First-principles data

When Ti3Fe2Si3 (P6_3/mcm, no. 193) is calculated with r2SCAN, the average vacancy-set energy is 1.76 eV.
When Re2Fe7 (P-3m1) is calculated with r2SCAN, the average vacancy-set energy is 1.94 eV.
We ran r2SCAN on FeAl4 (C2/c, no. 15) and found that its average vacancy-set energy is 1.30 eV.
We ran r2SCAN on LaCo3Ga2 (P6/mmm) and found that its average vacancy-set energy is 0.73 eV.